{"compound": "barium beryllium phosphide (BaBe2P2)", "space_group": "No. 139", "method": "r2SCAN meta-GGA", "total magnetic moment per formula unit [μB]": 0.00}